| Compound | Space group | Functional | Result |
|---|---|---|---|
| W3MoSe12 | #75 | GFN1-xTB (tight binding) | unit-cell volume 417.7 Å³; number of formula units Z 1 |
| ReSnTe4 | #187 | rev-vdW-DF2 | unit-cell volume 170.4 Å³; number of formula units Z 1; volume per atom 28.39 Å³ |
| Bi2Pd4Zr3As2 | #121 | PBEsol | unit-cell volume 478.0 Å³; number of formula units Z 2; volume per atom 21.73 Å³ |
| PbSiC2 | #160 | MACE-MPA-0 (machine-learned potential) | unit-cell volume (hexagonal axes, Z = 3) 173.6 Å³; volume per atom 14.47 Å³ |
| Ag3CuMg4Sb4 | #119 | r2SCAN | unit-cell volume 1041 Å³; number of atoms in the cell 48; volume per atom 21.68 Å³ |
| AlAsO4 | #65 | LAK | unit-cell volume 108.7 Å³; number of atoms in the cell 12 |
| SiGe | #51 | PET-OMat-S (machine-learned potential) | unit-cell volume 87.79 Å³; number of formula units Z 2 |
| ordered Mg0.5Zn0.5Se | #31 | HSE06 | unit-cell volume 197.9 Å³; number of atoms in the cell 8 |